Computed values

When Ba$_{3}$GeS$_{5}$ [I4/mcm] is calculated with r2SCAN+rVV10, the elastic shear modulus is 26.4 GPa, the modulus of elasticity in tension is 66.1 GPa, the Poisson coefficient is 0.25, the density is 4.40 g cm⁻³, the bulk modulus (K) is 43.8 GPa and the Ranganathan–Ostoja-Starzewski anisotropy index is 0.58. Experimentally, Ba3GeS5 (orthorhombic, Pnma) has a density of 4.329 g/cm³ (single crystal, calculated from lattice parameters, X-ray).
When CuAl(SO4)2Cl·14H2O [P-1] is calculated with r2SCAN+U+rVV10, the average spin moment m$_{s}$ per Cu site including the moments it induces is 1 μB.
We ran r2SCAN+rVV10 with HSE06 band edges on a $\mathrm{O_{Se}}$ center in RbBSe$_{3}$ [P2$_{1}$/c] (site 4e at 0.04 0.69 0.86, in the growth that favours it most) (remark: further charges may be stable) and found that its formation energy in the +1 charge state with the Fermi level at the valence band maximum is 0.78 eV and its formation energy in the 0 charge state with the Fermi level at the valence band maximum is 0.90 eV.
We ran r2SCAN+rVV10 with HSE06 band edges on P-4m2 AlGaAs2(112) [zincblende (110)] on R-3m CdCN2(11-20) and found that its valence band step from the substrate to the film is 1.38 eV and its conduction band step from the substrate to the film is -0.47 eV.
We ran r²SCAN on AlGeO$_{3}$ [P$\bar{3}$1m] and found that its critical tensile strain ε$_{c}$ at peak stress is 16 % and its ideal tensile strength in the [001] direction is 16.52 GPa.
We ran HSE06 + spin-orbit coupling on mobile electrons in YLaO$_{3}$ [P2$_{1}$/m] and found that its thermoelectric power at 900 K and a carrier density of 1e+18 cm⁻³ is -579 μV/K, its thermoelectric power at 900 K and a carrier density of 1e+19 cm⁻³ is -381 μV/K, its thermoelectric power at 900 K and a carrier density of 1e+20 cm⁻³ is -193 μV/K and its thermoelectric power at 900 K and a carrier density of 1e+21 cm⁻³ is -56 μV/K.
We ran r²SCAN on CsRb3Mg2Pb2 [Pm] (at 300 K) and found that its phononic part of the thermal conductivity for heat flow along the crystallographic a axis is 0.40 W m⁻¹ K⁻¹, its lattice thermal conductivity κ$_{l}$ in the b direction is 0.64 W m⁻¹ K⁻¹ and its lattice thermal conductivity along the c axis is 0.43 W m⁻¹ K⁻¹.
When AlPtLi$_{2}$ [F$\bar{4}$3m] is calculated with r²SCAN, the density of states at the Fermi energy is 0.33 per eV per atom.
When KNb$_{3}$O$_{12}$Te$_{2}$ [Pbcm] is calculated with r²SCAN, the average Bader volume per K atom is 20.2 Å³, the average Bader volume per Nb atom is 9.2 Å³, the average Bader volume per Te atom is 18.2 Å³ and the average Bader volume per O atom is 14.8 Å³.
We ran r2SCAN+U and HSE06 on Ba2Fe2Ti4O13 [C2/m] and found that its optical permittivity ε$_{opt}$ is 4.69, its ε$_{0}$ − ε$_{∞}$ is 26.4, its index of refraction (n) is 2.16, its n$_{max}$ − n$_{min}$ is 0.138, its reflectivity below the band gap is 0.135 and its electronic polarizability volume is 35.4 Å³ per formula unit.
We ran r²SCAN on WDyO$_{4}$Cl [C2/m] (at 300 K) and found that its size of cubic forces relative to harmonic forces in per cent for classical thermal motion is 14, its four-phonon percentage of the total scattering rate of heat-carrying phonons is 20 and its coherence contribution to lattice thermal conductivity in percent is 17.
We ran r²SCAN on Y$_{5}$Ge$_{3}$O [P6$_{3}$/mcm] and found that its formation energy per atom is -1.51 eV atom⁻¹.